DFT results

Formula  Space group  System  Theory  Remark  Result
monoclinic Pd6Sr2SiSb  C2/m  -  r2SCAN meta-GGA  -  4d orbital population per Pd atom (occupied states) 9.5; barycentre of the filled part of the Pd 4d band referenced to the Fermi energy -2.89 eV; 3p orbital population per Si atom (occupied states) 2.9; barycentre of the filled part of the Si 3p band referenced to the Fermi energy -3.48 eV; 5s orbital population per Sb atom (occupied states) 1.6; barycentre of the filled part of the Sb 5s band referenced to the Fermi energy -10.15 eV
tetragonal In4Cd4Pd4IrLi3  P4/mmm  -  r2SCAN+rVV10  -  enthalpy of formation -0.45 eV atom⁻¹
cubic RuMg23Y6  Fm-3m  -  r2SCAN meta-GGA  -  first-neighbor distance r(Y–Ru) 2.75 Å; minimum Mg–Mg interatomic distance 2.92 Å
tetragonal Fe4MoV5  P4/mmm  -  r2SCAN meta-GGA  -  dip position in the reflection spectrum 670 nm; dip reflectivity R_dip 53 %
monoclinic Te2S3  Cm  -  r2SCAN+rVV10  -  enthalpy of formation 0.08 eV atom⁻¹
monoclinic Ca5B3O9F  Cm  +6.75% shear deformation between [100] and [010]  r2SCAN meta-GGA  doubtful  harmonic mean of the directional hole effective masses 6.652 m_e
monoclinic Au6Pd2Ta  C2/m  -  r2SCAN meta-GGA  -  single-crystal elastic constant C11 191 GPa; single-crystal elastic constant C12 145 GPa; single-crystal elastic constant C13 140 GPa; single-crystal elastic constant C22 211 GPa; single-crystal elastic constant C23 165 GPa; single-crystal elastic constant C33 206 GPa
trigonal VRhTlCl6  P312  -  HSE06 hybrid DFT  -  computed energy gap 1.67 eV
BaCa2Y6O12  P-6  -  r2SCAN meta-GGA  -  mass-specific isochoric heat capacity at 298 K 0.462 J/(g K)
tetragonal Ni2Cr2Th4Si6CSe2  I4/mmm  -  r2SCAN meta-GGA  the magnetic order is undecided  total magnetic moment per atom 0.19 μB per atom
V7Mn8Si  R3m  -  r2SCAN meta-GGA  -  shear modulus μ 81 GPa; Young's modulus 190 GPa
LiCaAlN2  P21/c  electrons  r2SCAN with spin–orbit coupling  -  S at carrier concentration 1e+18 cm⁻³ and T = 900 K -716 uV/K; S at carrier concentration 1e+19 cm⁻³ and T = 900 K -518 uV/K; S at carrier concentration 1e+20 cm⁻³ and T = 900 K -321 uV/K; S at carrier concentration 1e+21 cm⁻³ and T = 900 K -137 uV/K